Task: estimate the DFT-HSE06 result for Si on Ge's site next to Y on Ge's site in α-quartz GeO2 in P3121 (remark: Si_Ge–Y_Ge can rearrange into a lower defect; the host may rearrange around Si_Ge–Y_Ge(+1); another spin is within 0.1 eV).
Answer: net spin moment (charge +1) 2 μB

Task: estimate the DFT-r2SCAN result for V<sub>6</sub>GaSi in Pm-3.
Answer: bulk modulus 193 GPa

Task: estimate the BEEF-vdW result for Cu<sub>5</sub>CoAl<sub>4</sub> in P4/mmm.
Answer: volume 13 Å³/atom

Q: What does PET-OMat-S (machine-learned potential) give for CrMn<sub>2</sub>Ni<sub>5</sub> in I4/mmm?
A: The elastic constant C44 is 124.3 GPa, the highest zone-centre vibration of the computed cell is 287.3 cm⁻¹, the Poisson's ratio (Hill average) is 0.289, the longitudinal speed of sound in a polycrystal is 5.981 km/s, the transverse speed of sound in a polycrystal is 3.258 km/s and the elastic Debye temperature is 479.1 K.

Q: What does DFT-r2SCAN give for ordered MgSiAs<sub>0.5</sub>P<sub>1.5</sub> in C2 (T = 600 K)?
A: The lattice thermal conductivity within one 100 nm grain (a) is 4.7 W/(m K), the lattice thermal conductivity within one 100 nm grain (b) is 4.7 W/(m K) and the lattice thermal conductivity within one 100 nm grain (c) is 5.2 W/(m K).

Task: estimate the r2SCAN+U and HSE06 result for RbMnF<sub>4</sub> in P2<sub>1</sub>/c.
Answer: strongest infrared line 626 cm-1, strongest infrared line's intensity 406 km/mol, total infrared intensity 1496 km/mol and highest polar longitudinal frequency 703 cm-1

Q: What does Boltzmann equation in r2SCAN, with Mo's mass set to 69.7 give for MoBO3 in R-3c, no. 167 (temperature: 300, mass of: Mo, mass: 69.7) (remark: without scattering by spins)?
A: The mean lattice thermal conductivity at 300 K by the Boltzmann equation in r2SCAN, with one element's mass changed is 35.43 W/(m K), the lattice thermal conductivity in its best direction at 300 K by the Boltzmann equation in r2SCAN, with one element's mass changed is 36.65 W/(m K), the lattice thermal conductivity in its worst direction at 300 K by the Boltzmann equation in r2SCAN, with one element's mass changed is 32.99 W/(m K), the ratio of the best direction's lattice thermal conductivity to the worst's at 300 K by the Boltzmann equation in r2SCAN, with one element's mass changed is 1.11, the mean lattice thermal conductivity with one isotope of each element at 300 K by the Boltzmann equation in r2SCAN, with one element's mass changed is 37.15 W/(m K) and the lattice thermal conductivity along a at 300 K by the Boltzmann equation in r2SCAN, with one element's mass changed is 36.65 W/(m K).

Q: What does r2SCAN + SOC give for MnPd<sub>4</sub>Au<sub>4</sub> in I4/mmm?
A: The magnetic anisotropy constant is -0.55 MJ/m³, the magnetic anisotropy energy is -0.49 meV per magnetic atom and the spin magnetisation is 0.38 T.

Task: estimate the DFT-PBEsol result for Ru<sub>3</sub>Cu<sub>2</sub>Al<sub>5</sub> in P2/m.
Answer: density of states within about 0.4 eV of the Fermi level 0.291 states/eV per atom

Task: estimate the DFT-r2SCAN result for a-ZrO<sub>2</sub>-HfO<sub>2</sub>-SiO<sub>2</sub> (molar ratio 74:20:6) (remark: a learned potential made the glass).
Answer: static dielectric constant 21.119

Task: estimate the r2SCAN with HSE06 band edges result for the V<sub>Pt</sub> defect in CaPt<sub>3</sub>O<sub>6</sub> in Cmmm (2b lattice site, (x, y, z) = (0.5, 0, 0), growth limit where this defect forms most easily) (remark: further charges may be stable).
Answer: formation energy with Fermi level at valence band top (charge -2) 2.96 eV

Q: What does DFT-r2SCAN give for LaPtAuSn2 in P4/nmm?
A: The states at the Fermi level is 0.35 per eV per atom.

Task: estimate the r2SCAN+rVV10 result for EuAl<sub>2</sub>Se<sub>4</sub> in Cccm.
Answer: other spins edge below the valence band top 2.25 eV and other spins edge above the conduction band bottom 0.26 eV

Task: estimate the DFT-r2SCAN result for the (110) NbSn surface in P2<sub>1</sub>3.
Answer: surface energy 1.4 J/m2

Task: estimate the DFT-r2SCAN result for RbCuUS<sub>4</sub> in P-1.
Answer: electron mass (at 9° from the normal to the ab plane) 3.9 m_e and electron mass (at 9° from a) 8.1 m_e

Task: estimate the r2SCAN+rVV10 result for the hexagonal Ti<sub>2</sub>AlC (0001)/hexagonal Cr<sub>2</sub>AlC (0001) interface, coincidence cell 2.
Answer: work of separation 4.98 J/m², shortest distance across 2.44 Å and contact potential -0.00138 eV

Q: What does DFT-r2SCAN give for FeIr<sub>6</sub>Ga<sub>5</sub> in Immm?
A: The density is 15.7 g/cm³.

Q: What does DFT-r2SCAN give for ordered BaIn<sub>0.75</sub>Al<sub>0.25</sub> in Pmm2?
A: The log moment slope with log volume is 0.87 and the hydrostatic bulk modulus is 21.3 GPa.

Q: What does HISS give for tetragonal scheelite bismuth vanadate?
A: The calculated band gap is 3.8 eV.

Q: What does DFT-r2SCAN give for VCrGe<sub>2</sub> in P2<sub>1</sub>/m?
A: The formation energy is -0.1 eV/atom.

Task: estimate the DFT-r2SCAN result for the (001) KBaAsO<sub>4</sub> surface in Pnma (Ba-terminated, with 2 O beneath, from the bulk band edges).
Answer: surface electron affinity 0.1 eV

Q: What does r2SCAN with HSE06 band edges give for the H<sub>i</sub> defect in magnesium niobate (MgNb<sub>2</sub>O<sub>6</sub>) in Pbcn (growth conditions giving the lowest defect formation energy)?
A: The formation energy with Fermi level at valence band top (charge +1) is -2.63 eV, the formation energy with Fermi level at valence band top (charge 0) is 1.58 eV and the formation energy with Fermi level at valence band top (charge -1) is 6.61 eV.

Task: estimate the DFT-r2SCAN result for MnPt<sub>2</sub> in Cmcm.
Answer: permittivity at 633 nm (ε1) -1.3 and permittivity at 633 nm (ε2) 32

Task: estimate the DFT-r2SCAN result for Ba3LaTa2O9 in P-3m1.
Answer: electrons per atom (filled shells, Ta 5d) 2.5, band centre from the Fermi level (filled shells, Ta 5d) -6.73 eV, electrons per atom (filled shells, O 2p) 5.0 and band centre from the Fermi level (filled shells, O 2p) -5.78 eV